Simulation summary

When Ta₃SBr₇ in Cm, No. 8 is calculated with r2SCAN+rVV10, the unit cell volume (22 atoms) is 549.6 Å³.